When conduction electrons in tri-α-PbO2-type zinc tantalate is calculated with HSE06 + SOC, the Seebeck coefficient at 600 K and a carrier concentration of 1e+18 cm⁻³ is -694 uV/K, the Seebeck coefficient at 600 K and a carrier concentration of 1e+19 cm⁻³ is -496 uV/K, the Seebeck coefficient at 600 K and a carrier concentration of 1e+20 cm⁻³ is -300 uV/K and the Seebeck coefficient at 600 K and a carrier concentration of 1e+21 cm⁻³ is -126 uV/K.
When holes in monoclinic Si2SeS3 (Cm, no. 8) is calculated with r²SCAN + SOC, the Seebeck coefficient at 600 K and a carrier concentration of 1e+18 cm⁻³ is 716 uV/K, the Seebeck coefficient at 600 K and a carrier concentration of 1e+19 cm⁻³ is 518 uV/K, the Seebeck coefficient at 600 K and a carrier concentration of 1e+20 cm⁻³ is 320 uV/K and the Seebeck coefficient at 600 K and a carrier concentration of 1e+21 cm⁻³ is 130 uV/K.
When holes in monoclinic Y(NO3)3 (yttrium nitrate) (P21/c, no. 14) is calculated with r²SCAN + SOC (remark: The holes are so heavy that they may hop rather than move in bands, which the calculation assumes), the Seebeck coefficient at 600 K and a carrier concentration of 1e+18 cm⁻³ is 802 uV/K, the Seebeck coefficient at 600 K and a carrier concentration of 1e+19 cm⁻³ is 604 uV/K, the Seebeck coefficient at 600 K and a carrier concentration of 1e+20 cm⁻³ is 405 uV/K and the Seebeck coefficient at 600 K and a carrier concentration of 1e+21 cm⁻³ is 205 uV/K.
We ran HSE06 + SOC on conduction electrons in orthorhombic barium magnesium germanide (Ba3MgGe2) (Ibam, no. 72) and found that its Seebeck coefficient at 600 K and a carrier concentration of 1e+18 cm⁻³ is -355 uV/K, its Seebeck coefficient at 600 K and a carrier concentration of 1e+19 cm⁻³ is -289 uV/K, its Seebeck coefficient at 600 K and a carrier concentration of 1e+20 cm⁻³ is -147 uV/K and its Seebeck coefficient at 600 K and a carrier concentration of 1e+21 cm⁻³ is -90 uV/K.
When holes in CdZn3O4 (P3m1) is calculated with HSE06 + SOC, the Seebeck coefficient at 600 K and a carrier concentration of 1e+18 cm⁻³ is 730 uV/K, the Seebeck coefficient at 600 K and a carrier concentration of 1e+19 cm⁻³ is 531 uV/K, the Seebeck coefficient at 600 K and a carrier concentration of 1e+20 cm⁻³ is 333 uV/K and the Seebeck coefficient at 600 K and a carrier concentration of 1e+21 cm⁻³ is 141 uV/K.
We ran HSE06 + SOC on holes in monoclinic SrAg2GeSe2S2 (C2, no. 5) and found that its Seebeck coefficient at 600 K and a carrier concentration of 1e+18 cm⁻³ is 471 uV/K, its Seebeck coefficient at 600 K and a carrier concentration of 1e+19 cm⁻³ is 277 uV/K and its Seebeck coefficient at 600 K and a carrier concentration of 1e+20 cm⁻³ is 110 uV/K.
When holes in monoclinic Sn2SeS3 (Cm, no. 8) is calculated with HSE06 + SOC, the Seebeck coefficient at 600 K and a carrier concentration of 1e+18 cm⁻³ is 695 uV/K, the Seebeck coefficient at 600 K and a carrier concentration of 1e+19 cm⁻³ is 497 uV/K, the Seebeck coefficient at 600 K and a carrier concentration of 1e+20 cm⁻³ is 300 uV/K and the Seebeck coefficient at 600 K and a carrier concentration of 1e+21 cm⁻³ is 124 uV/K.
When holes in Tb3WB7 (Cmcm) is calculated with r²SCAN + SOC (remark: The undoped crystal's own electrons and holes change the coefficient by 10 μV/K or more up to 10²¹ per cm³ at 300 K, up to 10²¹ at 600 K and up to 10²¹ at 900 K, and the second set's often at heavier doping and lower temperature too. Those values, of which some even have their sign reversed, hang on the overlap, and on giving electrons and holes the same relaxation time. r2SCAN can close a real gap. In the DFT code and without spin-orbit coupling, HSE06 gives these bands no gap), the Seebeck coefficient at 600 K and a carrier concentration of 1e+18 cm⁻³ is 0 uV/K, the Seebeck coefficient at 600 K and a carrier concentration of 1e+19 cm⁻³ is 0 uV/K, the Seebeck coefficient at 600 K and a carrier concentration of 1e+20 cm⁻³ is 6 uV/K and the Seebeck coefficient at 600 K and a carrier concentration of 1e+21 cm⁻³ is 46 uV/K.
When conduction electrons in tetragonal Hg2GeSiP4 (I-4, no. 82) is calculated with r²SCAN + SOC, the Seebeck coefficient at 600 K and a carrier concentration of 1e+18 cm⁻³ is -438 uV/K, the Seebeck coefficient at 600 K and a carrier concentration of 1e+19 cm⁻³ is -260 uV/K and the Seebeck coefficient at 600 K and a carrier concentration of 1e+20 cm⁻³ is -122 uV/K.
We ran r²SCAN + SOC on holes in α-quartz-type gallium arsenate (remark: The holes are so heavy that they may hop rather than move in bands, which the calculation assumes) and found that its Seebeck coefficient at 600 K and a carrier concentration of 1e+18 cm⁻³ is 872 uV/K, its Seebeck coefficient at 600 K and a carrier concentration of 1e+19 cm⁻³ is 674 uV/K, its Seebeck coefficient at 600 K and a carrier concentration of 1e+20 cm⁻³ is 475 uV/K and its Seebeck coefficient at 600 K and a carrier concentration of 1e+21 cm⁻³ is 275 uV/K.
We ran r²SCAN + SOC on electrons in CsPbF3 (R3c) and found that its Seebeck coefficient at 600 K and a carrier concentration of 1e+18 cm⁻³ is -543 uV/K, its Seebeck coefficient at 600 K and a carrier concentration of 1e+19 cm⁻³ is -345 uV/K, its Seebeck coefficient at 600 K and a carrier concentration of 1e+20 cm⁻³ is -156 uV/K and its Seebeck coefficient at 600 K and a carrier concentration of 1e+21 cm⁻³ is -41 uV/K.
When electrons in Be2Si2AsP3 (C2) is calculated with HSE06 + SOC, the Seebeck coefficient at 600 K and a carrier concentration of 1e+18 cm⁻³ is -518 uV/K, the Seebeck coefficient at 600 K and a carrier concentration of 1e+19 cm⁻³ is -326 uV/K, the Seebeck coefficient at 600 K and a carrier concentration of 1e+20 cm⁻³ is -166 uV/K and the Seebeck coefficient at 600 K and a carrier concentration of 1e+21 cm⁻³ is -68 uV/K.
We ran HSE06 + SOC on holes in monoclinic Rb2SrP2O7 (C2/c, no. 15) (remark: The holes are so heavy that they may hop rather than move in bands, which the calculation assumes) and found that its Seebeck coefficient at 600 K and a carrier concentration of 1e+18 cm⁻³ is 791 uV/K, its Seebeck coefficient at 600 K and a carrier concentration of 1e+19 cm⁻³ is 592 uV/K, its Seebeck coefficient at 600 K and a carrier concentration of 1e+20 cm⁻³ is 394 uV/K and its Seebeck coefficient at 600 K and a carrier concentration of 1e+21 cm⁻³ is 201 uV/K.
When electrons in ZnBe2Se3 (Cc) is calculated with r²SCAN + SOC, the Seebeck coefficient at 600 K and a carrier concentration of 1e+18 cm⁻³ is -543 uV/K, the Seebeck coefficient at 600 K and a carrier concentration of 1e+19 cm⁻³ is -349 uV/K, the Seebeck coefficient at 600 K and a carrier concentration of 1e+20 cm⁻³ is -179 uV/K and the Seebeck coefficient at 600 K and a carrier concentration of 1e+21 cm⁻³ is -57 uV/K.
We ran r²SCAN + SOC on electrons in VSbO5 (C2/c) and found that its Seebeck coefficient at 600 K and a carrier concentration of 1e+18 cm⁻³ is -623 uV/K, its Seebeck coefficient at 600 K and a carrier concentration of 1e+19 cm⁻³ is -425 uV/K, its Seebeck coefficient at 600 K and a carrier concentration of 1e+20 cm⁻³ is -232 uV/K and its Seebeck coefficient at 600 K and a carrier concentration of 1e+21 cm⁻³ is -78 uV/K.
We ran r²SCAN + SOC on holes in orthorhombic cesium lead oxide (Cs2PbO3) (Cmcm, no. 63) (remark: The holes are so heavy that they may hop rather than move in bands, which the calculation assumes) and found that its Seebeck coefficient at 600 K and a carrier concentration of 1e+18 cm⁻³ is 828 uV/K, its Seebeck coefficient at 600 K and a carrier concentration of 1e+19 cm⁻³ is 630 uV/K, its Seebeck coefficient at 600 K and a carrier concentration of 1e+20 cm⁻³ is 432 uV/K and its Seebeck coefficient at 600 K and a carrier concentration of 1e+21 cm⁻³ is 237 uV/K.
We ran r²SCAN + SOC on holes in SmTaO4 (P2/c) and found that its Seebeck coefficient at 600 K and a carrier concentration of 1e+18 cm⁻³ is 717 uV/K, its Seebeck coefficient at 600 K and a carrier concentration of 1e+19 cm⁻³ is 520 uV/K, its Seebeck coefficient at 600 K and a carrier concentration of 1e+20 cm⁻³ is 326 uV/K and its Seebeck coefficient at 600 K and a carrier concentration of 1e+21 cm⁻³ is 161 uV/K.
We ran HSE06 + SOC on holes in orthorhombic magnesium palladium platinum oxide (MgPdPt2O6) (Cmmm, no. 65) and found that its Seebeck coefficient at 600 K and a carrier concentration of 1e+18 cm⁻³ is 718 uV/K, its Seebeck coefficient at 600 K and a carrier concentration of 1e+19 cm⁻³ is 519 uV/K, its Seebeck coefficient at 600 K and a carrier concentration of 1e+20 cm⁻³ is 322 uV/K and its Seebeck coefficient at 600 K and a carrier concentration of 1e+21 cm⁻³ is 126 uV/K.
When holes in K2MgB4N4H20 (I41/a) is calculated with r²SCAN + SOC (remark: The holes are so heavy that they may hop rather than move in bands, which the calculation assumes), the Seebeck coefficient at 600 K and a carrier concentration of 1e+18 cm⁻³ is 788 uV/K, the Seebeck coefficient at 600 K and a carrier concentration of 1e+19 cm⁻³ is 590 uV/K, the Seebeck coefficient at 600 K and a carrier concentration of 1e+20 cm⁻³ is 391 uV/K and the Seebeck coefficient at 600 K and a carrier concentration of 1e+21 cm⁻³ is 190 uV/K.
We ran r²SCAN + SOC on holes in cubic DyP (dysprosium phosphide) (Fm-3m, no. 225) (remark: The undoped crystal's own electrons and holes change the coefficient by 10 μV/K or more up to 10²⁰ per cm³ at 300 K, up to 10²¹ at 600 K and up to 10²¹ at 900 K, and the second set's often at heavier doping and lower temperature too. Those values, of which some even have their sign reversed, hang on the overlap, and on giving electrons and holes the same relaxation time. r2SCAN can close a real gap. In the DFT code and without spin-orbit coupling, HSE06 gives these bands no gap) and found that its Seebeck coefficient at 600 K and a carrier concentration of 1e+18 cm⁻³ is -9 uV/K, its Seebeck coefficient at 600 K and a carrier concentration of 1e+19 cm⁻³ is -8 uV/K, its Seebeck coefficient at 600 K and a carrier concentration of 1e+20 cm⁻³ is -6 uV/K and its Seebeck coefficient at 600 K and a carrier concentration of 1e+21 cm⁻³ is 21 uV/K.
When conduction electrons in rhombohedral Y2(CN2)3 (yttrium carbodiimide) (R-3c, no. 167) is calculated with r²SCAN + SOC, the Seebeck coefficient at 600 K and a carrier concentration of 1e+18 cm⁻³ is -759 uV/K, the Seebeck coefficient at 600 K and a carrier concentration of 1e+19 cm⁻³ is -560 uV/K, the Seebeck coefficient at 600 K and a carrier concentration of 1e+20 cm⁻³ is -363 uV/K and the Seebeck coefficient at 600 K and a carrier concentration of 1e+21 cm⁻³ is -170 uV/K.
We ran HSE06 + SOC on conduction electrons in monoclinic Cu2HgGeTeSe3 (Cm, no. 8) and found that its Seebeck coefficient at 600 K and a carrier concentration of 1e+18 cm⁻³ is -294 uV/K, its Seebeck coefficient at 600 K and a carrier concentration of 1e+19 cm⁻³ is -168 uV/K and its Seebeck coefficient at 600 K and a carrier concentration of 1e+20 cm⁻³ is -74 uV/K.
When holes in Na2PdH2 (I4/mmm) is calculated with HSE06 + SOC, the Seebeck coefficient at 600 K and a carrier concentration of 1e+18 cm⁻³ is -50 uV/K, the Seebeck coefficient at 600 K and a carrier concentration of 1e+19 cm⁻³ is -49 uV/K, the Seebeck coefficient at 600 K and a carrier concentration of 1e+20 cm⁻³ is -42 uV/K and the Seebeck coefficient at 600 K and a carrier concentration of 1e+21 cm⁻³ is 26 uV/K.
We ran r²SCAN + SOC on conduction electrons in triclinic strontium molybdenum nitride (Sr5Mo2N7) (P-1, no. 2) and found that its Seebeck coefficient at 600 K and a carrier concentration of 1e+18 cm⁻³ is -682 uV/K, its Seebeck coefficient at 600 K and a carrier concentration of 1e+19 cm⁻³ is -484 uV/K, its Seebeck coefficient at 600 K and a carrier concentration of 1e+20 cm⁻³ is -288 uV/K and its Seebeck coefficient at 600 K and a carrier concentration of 1e+21 cm⁻³ is -110 uV/K.